| formula | space group | system | method | remark | result | experimental value |
|---|---|---|---|---|---|---|
| Na3Ni2RuO6 | C2/m, #12 | - | r²SCAN+U | - | second-order elastic constant C44 63.3 GPa; second-order elastic constant C55 64.3 GPa; second-order elastic constant C66 82.4 GPa; second-order elastic constant C15 -9.2 GPa; second-order elastic constant C25 11.3 GPa; second-order elastic constant C35 1.5 GPa | - |
| BiRhF6 | R-3, #148 | - | HSE06+BSE | - | lowest bright exciton energy 3.315 eV | - |
| Na5Tm4Si4O16F | I-4 | - | r2SCAN | - | electron DOS effective mass 0.49 m₀; effective conduction band density of states (300 K) 8.7e+18 per cm³; ΔE to next CB 1.16 eV; effective mass of holes 9.0 m₀; hole DOS effective mass 12 m₀; VB effective density of states at room temperature 1e+21 per cm³ | - |
| germanium(II) sulfide | I4/m, #87 | - | r²SCAN+rVV10 | - | B0 28 GPa | GeS (alpha-SnS type, Pnma): bulk modulus 40.7 GPa |
| Sr3Cr2MoO9(10-10) | P-3m1, #164 | terminated by half a plane of O, with SrCrO, 2 O and SrMoO beneath, from the bulk band edges | r²SCAN+U | - | surface electron affinity χ 3.96 eV | - |
| Pd2Pt4In2B | I4/mmm | - | r2SCAN | - | absolute value of the nuclear quadrupole coupling constant of indium 34.9 MHz; highest-frequency In NQR line 5.81 MHz; Vzz at the B nucleus 0.71 ×10²¹ V/m²; EFG asymmetry (B) 0.00; absolute value of the nuclear quadrupole coupling constant of boron 0.695 MHz; highest-frequency B NQR line 0.348 MHz | - |
| Mg5Pt6Al | Immm, #71 | Ni_{Pt} center (13-fold site), 1 out of 12 | PBEsol+DMFT | - | long-time d-shell moment in the paramagnet (maximum over sites) 0.035 μ_B; largest instantaneous d-shell magnetic moment 0.920 μ_B | - |
| inverse spinel magnesium gallium oxide | Imma, #74 | - | r2SCAN | - | G 101 GPa; elastic modulus (E) 259 GPa; negative ratio of transverse to axial strain 0.28; crystal density 5.35 g/cm³; bulk modulus (K) 197 GPa; universal elastic anisotropy index 0.47 | MgGa2O4 (spinel, Fd-3m): density 5.298 g/cm³ (X-ray density), bulk modulus 192 GPa (derived from measured elastic constants) |
| Sr2O(CN2) | R-3m | at 300 K | r2SCAN | - | intragrain lattice thermal conductivity along a for a grain size of 100 nm 3.2 W m-1 K-1; b-axis κph within one 100 nm crystallite 3.2 W m-1 K-1; phonon thermal conductivity in the c direction inside one 100 nm grain 3.6 W m-1 K-1 | - |
| CaBi2PdO6 | R3 | - | r²SCAN + SOC | The undoped crystal's own electrons and holes change the coefficient by 10 μV/K or more up to 10¹⁸ per cm³ at 900 K, and the second set's often at heavier doping and lower temperature too. Those values hang on the gap, and on giving electrons and holes the same relaxation time. r2SCAN usually makes a gap too narrow. HSE06 gives these bands a gap of 2.23 eV | a-axis Seebeck coefficient αa (undoped, T = 600 K) -690 uV/K; a-axis Seebeck coefficient αa (undoped, T = 900 K) -514 uV/K; Sc (undoped, 600 K) -311 uV/K; Sc (undoped, 900 K) -324 uV/K | - |
| TiAuGa | F-43m | on the lattice of HfAuGa | PET-OMAD-S (machine-learned potential) | without LO-TO splitting | ω_max(Γ) 193 cm-1 | - |
| Na2Hf3ZrN6 | Cm, #8 | - | MACE-MPA-0 (machine-learned potential) | - | B0 130 GPa | - |
| CrTiF8 | P-1, #2 | - | r²SCAN+U | - | theoretical lowest direct bandgap 1.55 eV | - |
| amorphous Si0.589C0.151N0.26:H (27 at.% H, ρ = 2.279 g/cm³) | - | - | r²SCAN with HSE06's shift | a learned potential made the glass; this method failed a lab check: refractive index | refractive index at 633 nm 2.569 | - |
| FePt12Zn3 | P4/mmm, #123 | - | r2SCAN | - | abs(m_spin) on Fe (SOC) 3.52 μ_B | - |
| PbCrSn2Cl8 | P-1, #2 | - | HSE06 | - | theoretical VBM–CBM gap 2.84 eV | - |
| SrCa2Cu2Ge2 | R-3m, #166 | - | r2SCAN | - | bulk resistivity times mean free path along the axis where the product is largest 59.1 ×10⁻¹⁶ Ω m² | - |
| Mg2MoB6 | P6/mmm, #191 | - | r2SCAN | - | free-carrier plasma frequency 3.76 eV; RMS Fermi velocity 6.24 ×10⁵ m/s; bulk resistivity × electron mean free path 22.6 ×10⁻¹⁶ Ω m²; min. plasma freq. 2.48 eV; max. plasma freq. 5.48 eV; resistivity–mean free path product along the best axis 10.8 ×10⁻¹⁶ Ω m² | - |
| Ba2Pd4GaSb3 | P-4m2, #115 | Ga_{Sb}[0] center (4-fold site), supercell of 30 atoms | PBEsol | - | electronic DOS in a window of about ±0.4 eV centered on the Fermi energy 0.554 states/eV per atom | - |
| Rh2PtZn3 | P4/mmm, #123 | - | r2SCAN | - | dNN(Rh–Zn) 2.57 Å; dNN(Pt–Zn) 2.64 Å | - |
| BaLaMn2O6 | P4/mmm, #123 | - | r2SCAN | - | mean local plus induced spin moment per Mn atom 3.49 μ_B | - |
| Mn2Ge | P6_3/mmc, #194 | -1% biaxial strain parallel to (0001) | OFR2 | - | total magnetic moment per atom 1.44 μB per atom | - |
| SrRuRhP2 | I-4m2, #119 | - | r2SCAN | - | DOS at the Fermi level 0.30 per eV per atom | - |
| Sr20Ag17Au16 | Cm | - | r²SCAN+rVV10 | - | crystal density 7.78 g/cm³; signed distance to the hull of all other phases (positive above) 52 meV atom⁻¹; cohesive energy Ec 3.39 eV atom⁻¹; N(EF) 0.35 per eV per atom | - |
| Ti4CuTe8 | F-43m, #216 | - | PET-OMat-S (machine-learned potential) | - | formation energy from the elements -0.62 eV atom⁻¹ | - |
| Sc3Co4P4 | Immm, #71 | - | r2SCAN | - | formation energy from the elements -1.07 eV atom⁻¹ | - |
| Ca5Bi3F | I4/mcm, #140 | V_{Ca} center, Wyckoff 16l, (x, y, z) = (0.15, 0.65, 0.14), allowed chemical potentials minimizing the defect's ΔHf | r²SCAN+rVV10 with HSE06 band edges | further charges may be stable | energy of formation for net charge -1 with the electron chemical potential at the VBM 0.87 eV; energy of formation for net charge -2 with the electron chemical potential at the VBM 1.02 eV | - |
| niocalite Ca7NbSi4O17F | - | self-trapped hole (STH) | r2SCAN | - | polaron stabilization energy 1.06 eV; trap level above the valence band edge 2.55 eV; strain energy of the distorted lattice 1.49 eV | - |
| CuAuGa2S4 | I-4 | - | HSE06 + SOC | - | σaa/τ at zero doping and T = 900 K 0.00034 ×10¹⁸ per Ω m s; undoped electrical conductivity over relaxation time along the c axis at 900 K 0.00035 ×10¹⁸ per Ω m s | - |
| CsKZnPb | Ama2 | - | HSE06 | - | theoretical Eg (direct) 0.708 eV | - |
| iron thiosilicate | Pnma, #62 | - | r2SCAN | - | G 34 GPa; elastic modulus (E) 89 GPa | - |
| HoMoO4F | P21/c | - | r2SCAN | 4f levels left out | formation energy relative to the convex hull 0.0 meV atom⁻¹; crystal density 5.94 g/cm³ | - |